{"formula": "mullite-type BiMn₂O₅", "xc": "r2SCAN+U", "vibrational entropy S_vib at T = 50 K [J/(mol K)]": 10.4, "vibrational entropy S_vib at T = 100 K [J/(mol K)]": 36.8, "vibrational entropy S_vib at T = 200 K [J/(mol K)]": 97.6, "vibrational entropy S_vib at T = 298 K [J/(mol K)]": 152.0, "vibrational entropy S_vib at T = 600 K [J/(mol K)]": 272.0, "vibrational entropy S_vib at T = 1000 K [J/(mol K)]": 368.8}
{"formula": "Sc₃Zr₂TiCo₆", "sg": "Cmmm, orthorhombic", "case": "(001) biaxial strain, ε = -2.4%", "xc": "PBEsol+DMFT", "coefficient of the T-linear term in the electronic heat capacity [mJ/(mol K²)]": 46.55}